crystal & space group & theory & result \\
\hline
Cu2SnPAs & P4mm & PBE & cell volume V 101.0 Å³; number of formula units Z 1 \\
HgCl2 & Pnma & r²SCAN+D4 & volume of the conventional unit cell 326.2 Å³; number of atoms in the cell 12; volume per atom 27.18 Å³ \\